Q: What does revTPSS give for ordered Hf0.5Zr0.5N (space group #166)?
A: The cell volume (hexagonal axes, 12 atoms) is 141.6 Å³.

Q: What does DFT (PBEsol) give for SrBiSbO6 (space group #149)?
A: The unit cell volume is 137.6 Å³, the number of atoms in the cell is 9 and the volume per atom is 15.28 Å³.

Q: What does SevenNet-l3i5 (machine-learned potential) give for Sb2GaP3 (space group #156)?
A: The cell volume is 167.3 Å³ and the number of atoms in the cell is 6.

Task: estimate the DFT (r2SCAN) result for the nickel palladium zinc selenide Ni4Pd11ZnSe2 (space group #123).
Answer: unit cell volume (18 atoms) 266.9 Å³

Task: estimate the TM result for Rb2ZrF4Cl2 (space group C2/m).
Answer: unit cell volume (Z = 2) 380.8 Å³

Task: estimate the DFT (r2SCAN) result for FeP (space group C2/m).
Answer: volume of the conventional unit cell 90.38 Å³, number of atoms in the cell 8 and volume per atom 11.30 Å³

Q: What does DFT (PBEsol) give for ZrRuB (space group Pmma)?
A: The cell volume V (18 atoms) is 233.6 Å³.

Q: What does DFT (PBEsol) give for ordered W0.25Mo0.75 (space group #65)?
A: The conventional cell volume is 123.7 Å³ and the number of atoms in the cell is 8.

Q: What does DFT (r2SCAN) give for the La-Fe-Ni compound La8FeNi2 (space group #12)?
A: The unit cell volume (22 atoms) is 698.9 Å³.

Q: What does rigid-ion Morse (force field) give for MgZn2O3 (space group P21/m)?
A: The cell volume is 110.5 Å³ and the number of atoms in the cell is 12.

Task: estimate the HSE06+D3 result for Hf2Sn3S6Se4 (space group #156).
Answer: volume of the unit cell (Z = 1) 365.1 Å³

Q: What does DFT (r2SCAN) give for Fe3Co4Si (space group I4/mmm)?
A: The unit cell volume (16 atoms) is 179.8 Å³.

Q: What does DFT (r2SCAN) give for the rubidium oxide RbO (space group #71)?
A: The unit-cell volume (8 atoms) is 177.5 Å³.

Q: What does PET-OMat-S (machine-learned potential) give for ordered HgS0.5Se0.5 (space group #26)?
A: The volume of the conventional unit cell is 231.2 Å³, the number of atoms in the cell is 8 and the volume per atom is 28.90 Å³.

Q: What does DFT (PBEsol) give for ordered LiCl0.5I0.5 (space group #122)?
A: The volume of the conventional unit cell is 407.0 Å³, the number of atoms in the cell is 16 and the volume per atom is 25.44 Å³.

Q: What does SevenNet-0 (machine-learned potential) give for NbC (space group F-43m)?
A: The unit cell volume is 115.0 Å³ and the number of formula units Z is 4.